compound, space group, system, method, result
hexagonal SnAuBa, P6_3/mmc, under biaxial strain of -0.75% in the (11-20) plane, GGA-PBEsol, lowest ω_opt(Γ) (< 0 if imaginary) 39.35 cm⁻¹
Li4ScCrO6, C2, -, r2SCAN+U, V/N 8.9 Å³/atom
monoclinic ZrTl2I2Cl4, C2/m, -, r2SCAN+rVV10, effective mass of electrons at an angle of 4° to the normal of the (100) plane 1.2 m0; electron mass parallel to the b-axis 3.1 m0; effective mass mn* for electrons 4° away from the c axis 3.7 m0
monoclinic SrP2, P2_1/c, -, r²SCAN, ε(0) 15.3
HfTaS2Te2, -, sheet, r²SCAN, unit cell dimension a 3.646 Å; b lattice parameter 6.344 Å; average nearest-neighbor distance 2.600 Å; height difference Δz between the highest and lowest atoms 3.780 Å; mean interatomic distance between tellurium and its 3 nearest neighbouring atoms 2.833 Å
rhombohedral VRb3O3S, R3c, -, r2SCAN+rVV10, energy above the convex hull 22 meV atom⁻¹; cohesive energy per atom 4.55 eV per atom; ρ 3.39 g cm⁻³
monoclinic Pt2CaSr3, C2/m, -, r²SCAN, bulk modulus K 28 GPa
monoclinic Al4Nb3Ti2, C2/m, -, r²SCAN, "resistivity × MFP, worst axis 27.4 ×10⁻¹⁶ Ω m²"
monoclinic Al6AgPd5, P2/m, -, r²SCAN, interband contribution to ε2 at 0.5 eV 20; interband contribution to ε2 at 0.75 eV 6.1; interband contribution to ε2 at 1 eV 2.8; interband contribution to ε2 at 1.25 eV 1.6; interband contribution to ε2 at 1.5 eV 1.1; interband contribution to ε2 at 2 eV 0.94
Cs2AgTaS4, Fddd, -, r2SCAN+rVV10, vibrational free energy at 50 K 28 meV atom⁻¹; vibrational free energy at 100 K 20 meV atom⁻¹; vibrational free energy at 200 K -7 meV atom⁻¹; vibrational free energy at 298 K -45 meV atom⁻¹; vibrational free energy at 600 K -203 meV atom⁻¹; vibrational free energy at 1000 K -472 meV atom⁻¹
orthorhombic YNiSO7H3, Pnma, -, r2SCAN+U, magnetic transition temperature from mean-field theory (MFT) 28 K; Curie–Weiss θ -27 K
hexagonal GaHf2C, P6_3/mmc, -, r²SCAN, ρ 11.24 g cm⁻³; formation energy ΔEcp relative to the most competing phases 20 meV atom⁻¹; cohesive energy per atom 6.69 eV per atom; electronic density of states at the Fermi level N(EF) 0.25 per eV per atom
orthorhombic SnAg2Rb2Se4, C222, -, GGA-PBEsol, strong-absorption onset (α = 10 μm⁻¹) 2.399 eV; reflectivity at 589 nm 21.66 %; n(589 nm) 2.684; extinction coefficient at 589 nm 0.363; n(193 nm) 1.689; extinction coefficient at 193 nm 1.879
triclinic CoCuRb2Br6, P-1, -, r2SCAN+U+rVV10, net magnetization 0.20 μB per atom
Ca2Pd2Zn, Immm, -, HSE06, density of states within about 0.2 eV of the Fermi energy 0.335 states/eV per atom
hexagonal Fe2La2I, P6_3/mmc, "(0001) face, outermost layer a half layer of I, subsurface La", r2SCAN+rVV10, E_surf 0.52 J/m^2
tetragonal CoFe2Cr, P4/mmm, -, r2SCAN+SOC, orbital moment μL of Co for spins parallel to the c axis 0.054 μB; orbital contribution to the Cr magnetic moment with spins oriented along the a axis -0.013 μB; orbital contribution to the Co magnetic moment with spins oriented along the a axis 0.056 μB
NiAs-type IrSn, P63/mmc, -, AM05, density of states within about 0.2 eV of the Fermi energy 0.399 states/eV per atom; ⟨vF⟩ 7.680 10⁵ m/s
ZrAuZn2, Cmcm, -, r²SCAN, V/N 16.9 Å³/atom
monoclinic Ba2GeSe4, P2_1/m, -, r2SCAN+SOC, Seebeck coefficient at zero doping and 900 K with 1/τ(E) ∝ DOS(E) -119 uV/K
Ba2SrCu2HgO6, P4/mmm, -, HSE06, theoretical minimum direct band gap 2.59 eV; theoretical SOC-corrected band gap 1.64 eV
trigonal Ag2CaBaAs2, P-3m1, under biaxial strain of -1% in the (11-20) plane, r²SCAN, V/N 24.5 Å³/atom
orthorhombic PbTlPS4, Pnma, -, r2SCAN+rVV10, average volume of thallium atoms by Bader partitioning 30.1 Å³; average volume of lead atoms by Bader partitioning 23.6 Å³; average volume of phosphorus atoms by Bader partitioning 9.8 Å³; average volume of sulfur atoms by Bader partitioning 27.8 Å³
tetragonal In2AsP, P-4m2, temperature: 300, "Boltzmann equation in PET-MAD, on a structure that the potential relaxed and DFT didn't", "off-diagonal fraction κOD/κL at 300 K (phonon Boltzmann transport, MLFF) 0.10 %; MLIP-BTE ratio of four-phonon to total scattering for heat-conducting modes at T = 300 K 23.5 %; phonon MFP at 50% of cumulative κL at 300 K from the Boltzmann transport equation with an MLIP 1066.1 nm; MLIP lattice thermal conductivity in the a direction at 300 K from the phonon BTE 39.26 W/mK; lattice thermal conductivity along the b axis at 300 K from the Boltzmann transport equation with a machine-learning potential 39.26 W/mK; MLIP-based BTE lattice thermal conductivity along c at 300 K 36.52 W/mK"